{"compound": "Al2GeNiO6", "space_group": "#146", "method": "r2SCAN+U", "CV,m at 50 K [J/(mol K)]": 8, "CV,m at 100 K [J/(mol K)]": 41, "CV,m at 200 K [J/(mol K)]": 119, "CV,m at 298 K [J/(mol K)]": 169, "CV,m at 600 K [J/(mol K)]": 224, "CV,m at 1000 K [J/(mol K)]": 240}
{"compound": "BiMg3Sb", "space_group": "#11", "method": "r2SCAN+rVV10", "CV,m at 50 K [J/(mol K)]": 44.0, "CV,m at 100 K [J/(mol K)]": 82.5, "CV,m at 200 K [J/(mol K)]": 110.5, "CV,m at 298 K [J/(mol K)]": 118.0, "CV,m at 600 K [J/(mol K)]": 123.0, "CV,m at 1000 K [J/(mol K)]": 124.0}
{"compound": "FeIn2S4", "space_group": "#121", "method": "r2SCAN+rVV10", "CV,m at 50 K [J/(mol K)]": 50.4, "CV,m at 100 K [J/(mol K)]": 94.5, "CV,m at 200 K [J/(mol K)]": 142.1, "CV,m at 298 K [J/(mol K)]": 158.2, "CV,m at 600 K [J/(mol K)]": 170.1, "CV,m at 1000 K [J/(mol K)]": 172.9}
{"compound": "Al2MgSi2", "space_group": "#164", "method": "DFT (r2SCAN)", "CV,m at 50 K [J/(mol K)]": 19.0, "CV,m at 100 K [J/(mol K)]": 55.5, "CV,m at 200 K [J/(mol K)]": 95.0, "CV,m at 298 K [J/(mol K)]": 109.5, "CV,m at 600 K [J/(mol K)]": 120.5, "CV,m at 1000 K [J/(mol K)]": 123.0}
{"compound": "C3Sc4", "space_group": "#220", "method": "DFT (r2SCAN)", "CV,m at 50 K [J/(mol K)]": 12.6, "CV,m at 100 K [J/(mol K)]": 51.1, "CV,m at 200 K [J/(mol K)]": 109.2, "CV,m at 298 K [J/(mol K)]": 137.2, "CV,m at 600 K [J/(mol K)]": 163.8, "CV,m at 1000 K [J/(mol K)]": 170.1}
{"compound": "O4PtSn", "space_group": "#109", "method": "DFT (r2SCAN)", "CV,m at 50 K [J/(mol K)]": 14.4, "CV,m at 100 K [J/(mol K)]": 44.4, "CV,m at 200 K [J/(mol K)]": 84.0, "CV,m at 298 K [J/(mol K)]": 108.0, "CV,m at 600 K [J/(mol K)]": 136.2, "CV,m at 1000 K [J/(mol K)]": 144.6}
{"compound": "BiCa2O6Ta", "space_group": "#36", "method": "DFT (r2SCAN)", "CV,m at 50 K [J/(mol K)]": 45, "CV,m at 100 K [J/(mol K)]": 100, "CV,m at 200 K [J/(mol K)]": 168, "CV,m at 298 K [J/(mol K)]": 200, "CV,m at 600 K [J/(mol K)]": 234, "CV,m at 1000 K [J/(mol K)]": 243}
{"compound": "sulvanite-type Cu3S4Ta", "space_group": "#215", "method": "DFT (r2SCAN)", "CV,m at 50 K [J/(mol K)]": 52.8, "CV,m at 100 K [J/(mol K)]": 109.6, "CV,m at 200 K [J/(mol K)]": 162.4, "CV,m at 298 K [J/(mol K)]": 180.8, "CV,m at 600 K [J/(mol K)]": 194.4, "CV,m at 1000 K [J/(mol K)]": 197.6}
{"compound": "KMgSb", "space_group": "#129", "method": "r2SCAN+rVV10", "CV,m at 50 K [J/(mol K)]": 29.4, "CV,m at 100 K [J/(mol K)]": 53.7, "CV,m at 200 K [J/(mol K)]": 68.1, "CV,m at 298 K [J/(mol K)]": 71.7, "CV,m at 600 K [J/(mol K)]": 74.1, "CV,m at 1000 K [J/(mol K)]": 74.4}
{"compound": "ErFO", "space_group": "#166", "method": "DFT (r2SCAN)", "CV,m at 50 K [J/(mol K)]": 10.5, "CV,m at 100 K [J/(mol K)]": 28.2, "CV,m at 200 K [J/(mol K)]": 51.3, "CV,m at 298 K [J/(mol K)]": 61.5, "CV,m at 600 K [J/(mol K)]": 71.1, "CV,m at 1000 K [J/(mol K)]": 73.5}
{"compound": "La2O7Pt2", "space_group": "#227", "method": "DFT (r2SCAN)", "CV,m at 50 K [J/(mol K)]": 37, "CV,m at 100 K [J/(mol K)]": 91, "CV,m at 200 K [J/(mol K)]": 172, "CV,m at 298 K [J/(mol K)]": 214, "CV,m at 600 K [J/(mol K)]": 256, "CV,m at 1000 K [J/(mol K)]": 267}
{"compound": "CaIr2O6", "space_group": "P-31m", "method": "DFT (r2SCAN)", "CV,m at 50 K [J/(mol K)]": 25.2, "CV,m at 100 K [J/(mol K)]": 65.7, "CV,m at 200 K [J/(mol K)]": 130.5, "CV,m at 298 K [J/(mol K)]": 168.3, "CV,m at 600 K [J/(mol K)]": 207.0, "CV,m at 1000 K [J/(mol K)]": 217.8}
{"compound": "Hf3Ni4Bi2Sb2", "space_group": "I-42m", "method": "DFT (r2SCAN)", "CV,m at 50 K [J/(mol K)]": 85, "CV,m at 100 K [J/(mol K)]": 184, "CV,m at 200 K [J/(mol K)]": 245, "CV,m at 298 K [J/(mol K)]": 261, "CV,m at 600 K [J/(mol K)]": 271, "CV,m at 1000 K [J/(mol K)]": 273}
{"compound": "InO8P2V", "space_group": "#12", "method": "r2SCAN+U", "CV,m at 50 K [J/(mol K)]": 22, "CV,m at 100 K [J/(mol K)]": 71, "CV,m at 200 K [J/(mol K)]": 146, "CV,m at 298 K [J/(mol K)]": 193, "CV,m at 600 K [J/(mol K)]": 259, "CV,m at 1000 K [J/(mol K)]": 283}
{"compound": "Br6SrTh", "space_group": "#51", "method": "r2SCAN+rVV10", "CV,m at 50 K [J/(mol K)]": 98.4, "CV,m at 100 K [J/(mol K)]": 161.6, "CV,m at 200 K [J/(mol K)]": 188.8, "CV,m at 298 K [J/(mol K)]": 194.4, "CV,m at 600 K [J/(mol K)]": 198.4, "CV,m at 1000 K [J/(mol K)]": 199.2}
{"compound": "AlAsSZn", "space_group": "#160", "method": "DFT (r2SCAN)", "CV,m at 50 K [J/(mol K)]": 22.0, "CV,m at 100 K [J/(mol K)]": 49.2, "CV,m at 200 K [J/(mol K)]": 78.4, "CV,m at 298 K [J/(mol K)]": 88.8, "CV,m at 600 K [J/(mol K)]": 96.8, "CV,m at 1000 K [J/(mol K)]": 98.8}